Computed values

Formula, Method, Heat of fusion by a potential corrected by DFT [kJ/mol], Volume change on melting (DFT-corrected potential) [%], Melting point [K], lab value
K2NiF4-type Rb2ZnF4, "PET-MAD corrected by r2SCAN, by thermodynamic integration", 77.0, 24.3, 839, melting point 640 °C